Calculated properties

rVV10 gives BiSbTe2S (space group P2/m, no. 10) a cell volume (Z = 2) of 319.6 Å³.
sX-LDA predicts that Be5Se2Te3 (space group I-4m2, no. 119) has a unit cell volume of 388.3 Å³ and a number of atoms in the cell of 20.
HSEsol gives α-tin a unit cell volume of 272.9 Å³, a number of atoms in the cell of 8 and a volume per atom of 34.11 Å³.
MACE-MPA-0 (machine-learned potential) predicts that Ni4Pt2PdCoGe2Si2 (space group I4mm, no. 107) has a cell volume V (24 atoms) of 311.9 Å³ and a volume per atom of 13.00 Å³.
LDA gives TiO2 (space group P42/nmc) a cell volume (6 atoms) of 55.96 Å³ and a volume per atom of 9.327 Å³.
r²SCAN gives NiErB4 (space group Pbam, no. 55) a unit cell volume (24 atoms) of 225.6 Å³ and a volume per atom of 9.400 Å³.
HSE06 predicts that Ba3STe2 (space group P-3m1, no. 164) has a unit cell volume of 238.3 Å³ and a number of formula units Z of 1.
MS1 gives NbFePb2O6 (space group Fm-3m, no. 225) (remark: not the ground state; doubtful: the cell isn't fully relaxed) a volume of the unit cell of 497.7 Å³, a number of atoms in the cell of 40 and a volume per atom of 12.44 Å³.